Calculated properties

Compound & Space group & Case & Method & Remark & Result \\
\hline
antiperovskite Ca$_3$GeN(210) slab & - & a half-occupied layer of Ca$_2$N termination above CaGe & r²SCAN & - & outer atoms move out from slab middle (N) -1.18 Å \\
Pt$_2$Se$_2$Y$_7$(010) slab & Imm2 & Y termination above Y and Y & r²SCAN & - & work function 3.30 eV \\
C$_{12}$H$_{12}$Br$_2$N$_2$Zn(10$\bar{1}$) slab & P$\bar{1}$ & Br (out of H$_2$Br$_2$) termination above H (out of CH), H, ZnBr (out of ZnCBr), C (out of C$_2$H), a half-occupied layer of C$_2$H$_2$, N, CH (out of C$_2$H), N, C (out of ZnCBr), C (out of CH), CH$_3$, CH, C, C$_2$H, CH$_2$, C, H$_2$Br (out of H$_2$Br$_2$) and C, from the bulk band edges & HSE & - & surface electron affinity 4.15 eV \\
AgBa$_2$P & R$\bar{3}$m & - & r²SCAN & - & formation energy -0.78 eV per atom \\
Ga$_2$InPSb$_2$ & P3m1 & Cd$_\text{Ga}$ (site 1 of 4), sublattice concentration 1/12 & r²SCAN & - & lattice constant a 4.255 Å; lattice constant c 21.45 Å; mean distance from the doped site to its 4 nearest neighbours 2.679 Å; change in volume per atom 0.341 % \\
Cr$_2$Mn$_5$N$_2$ & C2/m & - & r²SCAN & - & resistivity times mean free path along worst axis 42.5 ×10⁻¹⁶ Ω m² \\
alpha-dibismuth trimolybdenum dodecaoxide & - & at a temperature of 300 K & r²SCAN & - & frequency below which heat is carried (50%) 37 cm-1; frequency below which heat is carried (90%) 562 cm-1 \\
nickel chromate & Cmcm & - & r²SCAN & - & calculated band gap 1.66 eV \\
B$_2$KO$_6$Ta & Pmn2$_1$ & - & TASK & - & calculated band gap 4.95 eV \\
ordered InAs$_{0.5}$P$_{0.5}$ & P$\bar{4}$m2 & - & r2SCAN + SOC & The undoped crystal's own electrons and holes change the coefficient by 10 μV/K or more up to 10¹⁸ per cm³ at 600 K and up to 10¹⁹ at 900 K, and the second set's often at heavier doping and lower temperature too. Those values hang on the gap, and on giving electrons and holes the same relaxation time. r2SCAN usually makes a gap too narrow. HSE06 gives these bands a gap of 0.81 eV & undoped Seebeck coefficient with scattering by density of states (300 K) -849 μV/K; undoped Seebeck coefficient with scattering by density of states (600 K) -402 μV/K; undoped Seebeck coefficient with scattering by density of states (900 K) -253 μV/K \\
GeSeTe & P1 & - & r2SCAN+rVV10 & - & elastic constant (C24) -3.3 GPa; elastic constant (C25) -2.5 GPa; elastic constant (C26) -0.3 GPa; elastic constant (C34) 2.9 GPa; elastic constant (C35) -2.4 GPa; elastic constant (C36) 1.1 GPa \\
O$_6$ScSr$_2$V & Fm$\bar{3}$m & - & r²SCAN & has imaginary modes & electronic permittivity 5.68; refractive index 2.38; birefringence 0.000; reflectance below the gap 0.167; electronic polarisability 17.8 Å³ per formula unit; highest polar longitudinal frequency 763 cm-1 \\
NbV5Mo2 & I4/mmm & - & r²SCAN & - & states at the Fermi level 1.01 per eV per atom \\
Pd(111)–rock salt-type NbN(110) interface & - & - & r2SCAN+rVV10 & - & work of separation 3.63 J/m²; work of adhesion (at most twice the metal's surface energy) 3.63 J/m²; contact angle 22.9 degrees; spacing 2.03 Å \\
Hf$_2$Re$_3$Ta & R$\bar{3}$m & - & r²SCAN & - & volume 17.7 Å³ per atom \\
Lu3RhNi2 & P4/mmm & on the lattice of Sc3RhNi2 & r²SCAN & - & mean distance to the nearest neighbour 2.735 Å; mean distance from the Lu site to its first shell of neighbours 2.890 Å \\
CaCdSe$_2$ & Pmn2$_1$ & - & r²SCAN & - & formation energy -1.52 eV per atom \\
Cl$_5$HNp & C2/c & - & r2SCAN+rVV10 & - & sizes of spin moments (with spin-orbit coupling, Np) 2.68 μB; net spin moment (with spin-orbit coupling) 2.88 μB per formula unit \\
4Ha-niobium diselenide & - & - & r2SCAN+rVV10 & - & mean phonon frequency (Nb) 175 cm-1; mean phonon frequency (Se) 166 cm-1 \\
GeS$_3$Si & P2$_1$/c & - & r2SCAN+rVV10 & - & binding energy of a hydrogen-like donor 91.6 meV; orbital radius of a hydrogen-like donor 7.8 Å; static permittivity that screens a point charge 10.3 \\
LiNbO$_2$(0001) grown on MoSe$_2$(0001) & - & - & r2SCAN+rVV10 & - & work of separation 0.609 J/m²; shortest distance across 2.79 Å; interface dipole -2.68 eV \\
ordered CdSn$_{0.5}$Ge$_{0.5}$P$_2$ & I$\bar{4}$ & - & r²SCAN & - & lattice thermal conductivity along a at 300 K by the Boltzmann equation in r2SCAN 13.96 W/(m K); lattice thermal conductivity along b at 300 K by the Boltzmann equation in r2SCAN 13.96 W/(m K); lattice thermal conductivity along c at 300 K by the Boltzmann equation in r2SCAN 12.96 W/(m K); free path beyond which half of the heat is carried at 300 K by the Boltzmann equation in r2SCAN 331.8 nm; mean lattice thermal conductivity with one isotope of each element at 300 K by the Boltzmann equation in r2SCAN 14.23 W/(m K); share of the heat-carrying phonons' scattering that is by four-phonon collisions at 300 K by the Boltzmann equation in r2SCAN 14.8 % \\
PdTe$_5$ & P2/m & - & r2SCAN+rVV10 & - & elastic constant (C44) 19.4 GPa; elastic constant (C55) 32.0 GPa; elastic constant (C66) 27.2 GPa; elastic constant (C15) -9.4 GPa; elastic constant (C25) -26.7 GPa; elastic constant (C35) -4.1 GPa \\
AlGa$_3$N$_4$(010) [wurtzite (11-20)] deposited on BeTe(110) & - & - & r2SCAN+rVV10 with HSE06 band edges & - & valence offset (film less substrate) -1.26 eV; conduction offset (film less substrate) 0.0838 eV \\